Calculated properties

Q: What does r2SCAN give for AlZr3Hf3Sb2 (P-62m)?
A: The N_5d(EF) of Hf in states/(eV·Hf atom) is 0.39, the N_4d(EF) of Zr in states/(eV·Zr atom) is 0.33, the N_3p(EF) of Al in states/(eV·Al atom) is 0.052, the N_5s(EF) of Sb in states/(eV·Sb atom) is 0.002 and the N_5p(EF) of Sb in states/(eV·Sb atom) is 0.046.

Q: What does r2SCAN give for ZrY2LaO (P4/mmm)?
A: The width of the hyperbolic region is 0.00 eV and the average interband contribution to Im(ε) in the 800–2500 nm range is 38.

Task: estimate the r2SCAN result for InY2B2 (Cmmm).
Answer: product of resistivity and electron mean free path along the least favourable axis 41.0 ×10⁻¹⁶ Ω m²

Task: estimate the r²SCAN+rVV10 result for ordered Ba0.75Sr0.25S (Cmmm) (at a temperature of 600 K).
Answer: κL along a in a single 100 nm grain 1.6 W/mK, κL ∥ b (within one 100 nm grain) 1.5 W/mK and grain-interior phonon thermal conductivity parallel to c at 100 nm grain size 1.7 W/mK

Task: estimate the r2SCAN result for CeNiSb2 (P21/m).
Answer: fractional change in magnetic moment per fractional change in volume 1.15 and K 65.5 GPa

Q: What does PBEsol give for V5Cu (Cmmm)?
A: The DOS within ~0.2 eV of EF is 1.209 states/eV per atom, the Hill shear modulus is 55.99 GPa, the Hill-averaged Young's modulus is 153.1 GPa, the Hill-averaged Poisson ratio is 0.367, the longitudinal sound speed in the polycrystalline material is 6.200 km/s and the transverse sound velocity vt of the polycrystalline aggregate is 2.839 km/s.

Q: What does r²SCAN+rVV10 give for YbBr3 (R-3)?
A: The ab-plane effective electron mass is 19 m_0 and the electron effective mass along the c axis is 5.0 m_0.

Q: What does r2SCAN give for Ni4Rh3Ir2 (C2/m)?
A: The minimum Ni–Rh interatomic distance is 2.54 Å and the minimum Ni–Ir interatomic distance is 2.58 Å.

Q: What does r²SCAN + spin-orbit coupling give for Ba3P2Se4O4 (P-1)?
A: The S (undoped, τ ∝ 1/DOS, 900 K) is -309 μV K⁻¹.

Task: estimate the r2SCAN result for ZnAuPt (P2/m).
Answer: density of states at the Fermi level with spin-orbit coupling 0.23 per eV per atom

Task: estimate the r²SCAN+rVV10 result for a (101) slab of AlMg2AgTe4 (I-42m) (top layer half a plane of Ag, then Te).
Answer: ESS − EV (filled surface states) 0.33 eV and average surface stress (fxx + fyy)/2 (positive in tension) 0.0 N/m

Q: What does r2SCAN give for Ga3AsBi2 (I-4m2) (at the lattice parameters of Ga3AsSb2)?
A: The mean distance to the closest neighbouring atom is 2.564 Å and the average distance from the Bi site to its 4 nearest neighbors is 2.648 Å.

Task: estimate the HSE06+BSE result for NbLaSr2O6 (R-3) (at the lattice parameters of Ba2LaNbO6) (remark: doubtful).
Answer: binding energy Eb of the lowest-energy direct exciton 0.955 eV, lowest dipole-allowed exciton energy 4.232 eV and refractive index at λ = 589 nm from the Bethe–Salpeter equation 2.191

Q: What does r2SCAN give for PtPd3Sr2Si4 (P-4m2)?
A: The electronic density of states at the Fermi level N(EF) is 0.43 per eV per atom.

Task: estimate the G₀W₀@r²SCAN (with r²SCAN's spin-orbit coupling added) result for Zn2Pd2W3MoS16 (Cmm2).
Answer: calculated min. direct gap (G0W0, incl. SOC) 2.41 eV and calculated difference between the direct and fundamental band gaps (G0W0+SOC) 0.18 eV

Task: estimate the r2SCAN result for Mg4RhPt2 (R-3m).
Answer: average Bader charge of Mg 1.57 e, average Bader charge of Rh -1.23 e and average Bader charge of Pt -2.53 e